Computed values

We ran r2SCAN on the scandium indium oxide ScIn2O2 (space group #166) and found that its unit cell volume (hexagonal axes, 30 atoms) is 510.3 Å³. We ran PBE on the lanthanum iron sulfide LaFeS3 (space group #221) and found that its unit cell volume is 96.60 Å³, its number of atoms in the cell is 5 and its volume per atom is 19.32 Å³. We ran r2SCAN on the sodium rhodium fluoride NaRhF6 (space group #148) (remark: doubtful: two programs disagree under PBEsol) and found that its unit cell volume (hexagonal axes, Z = 3) is 336.9 Å³ and its volume per atom is 14.04 Å³. We ran r²SCAN+rVV10 on the copper ruthenium oxide CuRuO5 (space group #18) and found that its unit cell volume is 614.9 Å³ and its number of formula units Z is 8.